DFT results

CoMnV2O7 (space group C2, monoclinic) by DFT (PBEsol) -> volume of the unit cell 257.9 Å³, number of atoms in the cell 22
Hf2V3Mn (space group R-3m, rhombohedral) by r2SCAN meta-GGA -> volume of the unit cell (hexagonal axes, Z = 3) 292.0 Å³
Ge2Te5 (space group R-3m, rhombohedral) by optB86b-vdW -> unit cell volume (hexagonal axes, Z = 3) 619.1 Å³, volume per atom 29.48 Å³
cryolite-type Na3YF6 (space group P21/c, monoclinic) by r2SCAN meta-GGA -> unit cell volume (Z = 2) 280.8 Å³